Computed values

## K₂MnV₂O₇ (space group P-42₁m)
r2SCAN+U results
highest phonon frequency: 977 cm-1
highest longitudinal phonon frequency at gamma: 975 cm-1
mean phonon frequency: 346 cm-1
Debye temperature of the mean phonon frequency: 663 K
widest phonon gap: 232 cm-1
zero point energy: 64.3 meV/atom

## Ba₅CrN₅ (space group C2/m)
r2SCAN+rVV10 results
electrons outside the atoms per formula unit: 0.29

## MnIr₄Al₃ (space group Pmmm)
r2SCAN results
elastic constant (C44): 88.9 GPa
elastic constant (C55): 148 GPa
elastic constant (C66): 150 GPa

## TaSbO₄ (space group Pnna)
r2SCAN results
electrons per atom (filled shells, O 2p): 4.9
band centre from the valence band top (filled shells, O 2p): -3.00 eV

## MgSe (space group P2₁/m), pressurized to 1.5 GPa
PBEsol results
remark: without LO-TO splitting
highest zone-center phonon: 363 cm⁻¹

## Cd₂Zn₂Se₃Te (space group C2), +1% (001) biaxial strain
B1WC results
calculated band gap: 1.5 eV

## Ba2ZnSbO6 (space group Fm-3m)
r2SCAN results
calculated band gap: 0.0 eV

## RuPdGa₂ (space group Fm-3m)
r2SCAN results
states at the Fermi level per eV per atom of its element (Ru 4d): 0.80
states at the Fermi level per eV per atom of its element (Pd 4d): 0.29
states at the Fermi level per eV per atom of its element (Ga 4s): 0.052
states at the Fermi level per eV per atom of its element (Ga 4p): 0.17

## NdWN₃ (space group Pna2₁)
r2SCANh results
remark: 4f levels left out
calculated least direct gap: 1.88 eV
calculated band gap with spin-orbit coupling: 1.86 eV

## Cd₄HgS₄Se (space group Imm2), (010) surface plane, thickness t = 8.3 Å
HSE06 results
surface ionization energy: 6.1 eV

## Sr₆GaRu₂O₁₂ (space group C2/m), 300 K
r2SCAN results
remark: metallic, and in good metals electrons carry most of the heat; the lattice part leaves out scattering by electrons, so may be too high
lattice thermal conductivity (a): 3.6 W/(m K)
lattice thermal conductivity (b): 3.7 W/(m K)
lattice thermal conductivity (c): 3.8 W/(m K)

## Co₂WSi₂ (space group Fmmm)
LDA results
density of states within about 0.4 eV of the Fermi level: 0.721 states/eV per atom

## YMg₁₁Rh (space group C2/m)
r2SCAN results
mean Bader charge (Y): 1.38 e
mean Bader charge (Mg): 0.86 e
mean Bader charge (Rh): -6.90 e

## P63/mmc Zr2N2S(0001) on P63/mmc MoSe2(0001)
r2SCAN+rVV10 with HSE06 band edges results
valence offset (film less substrate): -0.237 eV
conduction offset (film less substrate): -0.207 eV

## NaAu(IO₃)₄ (space group P1), p-type conduction
r2SCAN+SOC results
remark: The holes are so heavy that they may hop rather than move in bands, which the calculation assumes
highest power factor over relaxation time (300 K): 6.3 ×10¹⁰ W/(m K² s)
highest power factor over relaxation time (600 K): 6.2 ×10¹⁰ W/(m K² s)
highest power factor over relaxation time (900 K): 6.5 ×10¹⁰ W/(m K² s)

## Sc–amorphous Al₂O₃ interface
r2SCAN with HSE06 band edges results
remark: a learned potential made the glass; doubtful
hole barrier: 4.902 eV

## InTaO4 (space group I41/a), on the lattice of BiTaO4
r2SCAN results
lowest optical phonon at the zone centre (negative if imaginary): -42.68 cm⁻¹
mean electronic relative permittivity: 4.802
long-wavelength refractive index (mean over directions): 2.191
birefringence (extraordinary less ordinary index): -0.130

## Na₂Mg₂WO₆ (space group C2/m)
r2SCAN results
energy above hull: 74 meV/atom
cohesive energy: 5.28 eV/atom
density: 4.84 g/cm³
formation energy with spin-orbit coupling: -2.491 eV/atom

## Mn₆Rh₅Au (space group Immm)
r2SCAN results
volume: 14 Å³ per atom

## Nb₄C₃N (space group Cmmm)
PBEsol results
density of states within about 0.2 eV of the Fermi level: 0.307 states/eV per atom

## Cr(BF₄)₂ (space group C2/c)
r2SCAN+U results
mean phonon frequency (Cr): 212 cm-1
mean phonon frequency (B): 896 cm-1
mean phonon frequency (F): 365 cm-1

## TlAgSeO₄ (space group I-4)
r2SCAN results
field gradient Vzz (Tl): 3.43 ×10²¹ V/m²
field gradient's asymmetry (Tl): 0.00
field gradient Vzz (Ag): 14.8 ×10²¹ V/m²
field gradient's asymmetry (Ag): 0.00
field gradient Vzz (Se): 0.49 ×10²¹ V/m²
field gradient's asymmetry (Se): 0.00

## ordered Mg₀.₂Cd₀.₈S (space group I-4)
HSE06 results
calculated least direct gap: 2.59 eV

## RbRhS₂ (space group R-3m)
BLYP results
remark: doubtful: it includes the strain energy of another functional's geometry
formation energy: -0.8 eV per atom